Calculated properties

Calculations on the palladium(100)–ML WSi2N4 interface with r²SCAN+rVV10 with HSE06 band edges (remark: this method failed a lab check: a barrier's change between two contacts, against spectra) yield a Schottky barrier height for electrons of 1.098 eV and a Schottky barrier height for holes of 1.596 eV. With r²SCAN+rVV10 with HSE06 band edges, we obtain for dysprosium(10-10) (P63/mmc) on Si3Ge(110) (P-4m2) [diamond structure (100)] (remark: this method failed a lab check: a barrier's change between two metals on one substrate; 4f levels left out) a Schottky barrier height for electrons of 0.445 eV and a Schottky barrier height for holes of 0.380 eV. Calculations on MgRh on a c-BN(001) substrate with r²SCAN with HSE06 band edges (remark: this method failed its lab check) yield a Schottky barrier height for electrons of 3.72 eV and a Schottky barrier height for holes of 2.06 eV. With r²SCAN+rVV10 with HSE06 band edges, we obtain for tungsten mononitride (10-10) (P-6m2) on 4H silicon carbide (10-10) (remark: this method failed a lab check: a barrier's change between two metals on one substrate) a Schottky barrier height for electrons of 1.78 eV and a Schottky barrier height for holes of 1.36 eV. With r²SCAN+rVV10 with HSE06 band edges, we obtain for hafnium ditelluride (0001) (P-3m1) on Bi2In4S9(101) (P21/m) (remark: this method failed a lab check: a barrier's change between two metals on one substrate) a Schottky barrier height for electrons of 1.66 eV and a Schottky barrier height for holes of 0.65 eV. With r²SCAN with HSE06 band edges, we obtain for titanium disilicide on a N-terminated diamond(001) substrate (remark: this method failed its lab check) a Schottky barrier height for electrons of 3.12 eV and a Schottky barrier height for holes of 2.18 eV. With r²SCAN+rVV10 with HSE06 band edges, we obtain for P3121 IrGe4(0001) on R-3 CrCl3(0001) (remark: this method failed a lab check: a barrier's change between two metals on one substrate) a Schottky barrier height for electrons of 0.65 eV and a Schottky barrier height for holes of 3.26 eV. With r²SCAN with HSE06 band edges, we obtain for TiAl on diamond(110) (remark: this method failed its lab check) a Schottky barrier height for electrons of 4.33 eV and a Schottky barrier height for holes of 0.97 eV. With r²SCAN with HSE06 band edges, we obtain for HfIr3 on an InGaAs2(001) substrate (remark: this method failed its lab check) a Schottky barrier height for electrons of 0.11 eV and a Schottky barrier height for holes of 0.41 eV. Calculations on platinum(110) (Fm-3m) on AgIn5Se8(001) (P-42m) with r²SCAN+rVV10 with HSE06 band edges (remark: this method failed a lab check: a barrier's change between two metals on one substrate) yield a Schottky barrier height for electrons of 0.831 eV and a Schottky barrier height for holes of 0.350 eV. Calculations on the rhodium(111)–ML indium monoselenide interface with r²SCAN+rVV10 with HSE06 band edges (remark: this method failed a lab check: a barrier's change between two contacts, against spectra) yield a Schottky barrier height for electrons of 0.50 eV and a Schottky barrier height for holes of 1.912 eV. Calculations on Fm-3m TaC(100) on P63/mmc WS2(0001) with r²SCAN+rVV10 with HSE06 band edges (remark: this method failed a lab check: a barrier's change between two metals on one substrate) yield a Schottky barrier height for electrons of 0.318 eV and a Schottky barrier height for holes of 1.19 eV. With r²SCAN+rVV10 with HSE06 band edges, we obtain for Cmcm Pd3S(001) on Fd-3m La2Hf2O7(110) (remark: this method failed a lab check: a barrier's change between two metals on one substrate) a Schottky barrier height for electrons of 2.96 eV and a Schottky barrier height for holes of 2.95 eV. Calculations on molybdenum disilicide (001) (I4/mmm) on germanium dioxide (100) (P42/mnm) with r²SCAN+rVV10 with HSE06 band edges (remark: this method failed a lab check: a barrier's change between two metals on one substrate) yield a Schottky barrier height for electrons of 0.0944 eV and a Schottky barrier height for holes of 3.66 eV. With r²SCAN with HSE06 band edges, we obtain for titanium phosphide on a 6H-SiC(0001) substrate (remark: this method failed its lab check) a Schottky barrier height for electrons of 0.68 eV and a Schottky barrier height for holes of 2.23 eV. With r²SCAN+rVV10 with HSE06 band edges, we obtain for tantalum arsenide (103) (I41md) on calcium sulfide (100) (Fm-3m), coincidence cell 2 (remark: this method failed a lab check: a barrier's change between two metals on one substrate) a Schottky barrier height for electrons of 1.60 eV and a Schottky barrier height for holes of 1.80 eV. With r²SCAN with HSE06 band edges, we obtain for ScAg4 on a diamond(110) substrate (remark: this method failed its lab check) a Schottky barrier height for electrons of 4.22 eV and a Schottky barrier height for holes of 1.08 eV. With r²SCAN with HSE06 band edges, we obtain for gadolinium diboride on a 4H-SiC(0001) substrate (remark: this method failed its lab check; 4f levels left out) a Schottky barrier height for electrons of 1.40 eV and a Schottky barrier height for holes of 1.74 eV. Calculations on Sc in place of W at the interface of WSi2(110) on Si(001) (1.12×10¹⁴ per cm²) with HSE06 hybrid DFT (remark: another sort of site lies lower; a lone dopant may differ; an idealized interface; the same calculation in r2SCAN failed its lab check) yield a barrier height for electrons (ΦB,n) of 0.85 eV and a Schottky barrier height to p-type material, φBp of 0.30 eV. Calculations on TiZn2 on a gallium phosphide (001) substrate with r²SCAN with HSE06 band edges (remark: this method failed its lab check) yield a Schottky barrier height for electrons of 1.16 eV and a Schottky barrier height for holes of 1.07 eV. With r²SCAN+rVV10 with HSE06 band edges, we obtain for MnPd(110) (P4/mmm) on copper antimony disulfide (001) (Pnma) (remark: this method failed a lab check: a barrier's change between two metals on one substrate) a Schottky barrier height for electrons of 0.39 eV and a Schottky barrier height for holes of 1.25 eV. Calculations on P4/mbm Nb3B2(100) on I41/amd HfSiO4(100) with r²SCAN+rVV10 with HSE06 band edges (remark: this method failed a lab check: a barrier's change between two metals on one substrate) yield a Schottky barrier height for electrons of 2.01 eV and a Schottky barrier height for holes of 5.28 eV. With r²SCAN+rVV10 with HSE06 band edges, we obtain for PtSb(10-10) (P63/mmc) on tungsten disulfide (0001) (P63/mmc) (remark: this method failed a lab check: a barrier's change between two metals on one substrate) a Schottky barrier height for electrons of 0.73 eV and a Schottky barrier height for holes of 0.77 eV. Calculations on the a-Be0.8Hf0.2O1.2/gallium nitride heterojunction with r²SCAN with hybrid band edges (remark: a learned potential made the glass; this method failed a lab check: barrier for electrons) yield a conduction band offset (insulator relative to the semiconductor) of 2.613 eV. With r²SCAN with HSE06 band edges, we obtain for iridium on a CdZnTe2(110) substrate (remark: this method failed a lab check: a barrier's change between two contacts on one III–V crystal; this method failed a lab check: a barrier's change between two nitrides or other such compounds on Si or Ge) a Schottky barrier height for electrons of 0.634 eV and a Schottky barrier height for holes of 0.843 eV. Calculations on R-3m As(0001) on I-42d AgGaS2(110) with r²SCAN+rVV10 with HSE06 band edges (remark: this method failed a lab check: a barrier's change between two metals on one substrate) yield a Schottky barrier height for electrons of 0.75 eV and a Schottky barrier height for holes of 1.52 eV. With r²SCAN+rVV10 with HSE06 band edges, we obtain for P-3m1 PtSe2(0001) on F-43m CdTe(110) (remark: this method failed a lab check: a barrier's change between two metals on one substrate) a Schottky barrier height for electrons of 0.627 eV and a Schottky barrier height for holes of 0.664 eV. With r²SCAN+rVV10 with HSE06 band edges, we obtain for silver(110) (Fm-3m) on neodymium scandate (001) (Pnma) (remark: this method failed a lab check: a barrier's change between two metals on one substrate; 4f levels left out) a Schottky barrier height for electrons of 3.42 eV and a Schottky barrier height for holes of 2.70 eV. Calculations on ZrOs2 on a 4H-SiC(000-1) substrate with r²SCAN with HSE06 band edges (remark: this method failed its lab check) yield a Schottky barrier height for electrons of 1.84 eV and a Schottky barrier height for holes of 1.30 eV. With r2SCAN meta-GGA, we obtain for GaN(0001) contacted by Pt(001), with hydrogen in an interstitial site at the interface (1.42×10¹⁴ per cm²) (remark: the cell has a built-in field; a lone dopant may differ; an idealized interface; this method failed its lab check on Si and Ge) a barrier height for electrons (ΦB,n) of 1.56 eV and a Schottky barrier height to p-type material, φBp of 0.79 eV. With r²SCAN+rVV10 with HSE06 band edges, we obtain for nickel germanide (001) (Pnma) on magnesium silicon nitride (010) (Pna21) (remark: this method failed a lab check: a barrier's change between two metals on one substrate) a Schottky barrier height for electrons of 3.00 eV and a Schottky barrier height for holes of 2.58 eV. With r²SCAN+rVV10 with HSE06 band edges, we obtain for bismuth(0001) (R-3m) on gallium arsenide (110) (F-43m) (remark: this method failed a lab check: a barrier's change between two metals on one substrate) a Schottky barrier height for electrons of 0.76 eV and a Schottky barrier height for holes of 0.54 eV. Measurements on Bi on GaAs find a Schottky barrier for electrons of 0.9 eV (300 K, n-type; average where reported values spread) and a Schottky barrier for holes of 0.61 eV (p-type, I-V).